Formula; Symmetry; Case; Theory; Work function [eV]
BaGe3; #194; (0001)-oriented surface; r²SCAN+rVV10; 3.27
Ba6Si2O; P21/c; (001) surface, ending in O over 2 Ba; r²SCAN; 1.99
Y2Mn2B2C; #12; (100)-oriented surface, half a plane of Y termination above B; r²SCAN; 3.35
La3ZrSb5; #193; (0001)-oriented surface, ZrSb (out of ZrSb2) termination above La3Sb3; r²SCAN+rVV10; 3.34
BaGdO2; #166; (01-12)-oriented surface, half a plane of BaGd termination above O; r²SCAN; 2.67
Ti5Si3C; #193; (11-22)-oriented surface; GGA-PBEsol; 3.86
ZrGa2Al; #119; (100)-oriented surface, 3.9 Å slab; GGA-PBEsol; 4.16
half-Heusler TaRhSn; -; (110)-oriented surface, TaRhSn termination above TaRhSn; r²SCAN; 4.39
CeIr2Si2; I4/mmm; (103) surface, ending in Ir over Si, pattern: 2 of 2 that end so; r²SCAN; 3.83
Sr2Rh3Ge; #166; (10-11)-oriented surface; r²SCAN; 2.50
MnPt2; I41/amd; (118) surface; r²SCAN; 4.93
BaPtSi3; #107; (101)-oriented surface, half a plane of Ba termination above Si; r²SCAN; 2.42
La2Ti3VO10; #119; (103)-oriented surface, O termination above Ti2O2; r²SCAN; 3.76
Ti4MnRh3; #123; (110)-oriented surface, 4.2 Å slab; GGA-PBEsol; 4.29
BaSr2Ga4; #71; (013)-oriented surface, Sr termination above Ga; r²SCAN; 2.42
Ir3Ge; #140; (110)-oriented surface, Ir2Ge2 termination above Ir; r²SCAN; 4.71